{"compound": "Ga2SrSe4", "space_group": "#66", "method": "HSEsol", "volume of the unit cell (28 atoms) [Å³]": 733.0}